Computed values

1T-tantalum diselenide (P-3m1) was studied in r2SCAN+rVV10, where its net magnetic moment equals 0.00 μB/formula unit.
Within DFT-r2SCAN, Ge2La2N5V (P-4) is found to have a net moment per formula unit of 0.00 μB.
AuC4Cl3Ta2Ti4 (C2/m) was studied in DFT-r2SCAN, where its net magnetic moment equals 0.00 μB/formula unit.
Mg2SnZr (P4/nmm) was studied in DFT-r2SCAN, where its total magnetic moment equals 0.00 μB/formula unit.
CeGa2Ir (Cmcm) was studied in DFT-r2SCAN (remark: the magnetic order is undecided), where its magnetic moment equals 0.00 μB/formula unit.
CoFeGeMn (F-43m) was studied in DFT-r2SCAN, where its total magnetic moment equals 7.1 μB/formula unit.
Within OFR2, Ti2IrCo (R-3m) is found to have a magnetic moment of 0.00 μB/formula unit.
Within r2SCAN+D4, lithium aluminum telluride (Pmc21) is found to have a total magnetic moment of 0.00 μB/formula unit.